Task: estimate the GGA-PBEsol result for C2Ge2PbSi3 (No. 156).
Answer: conventional cell volume (Z = 1) 128.2 Å³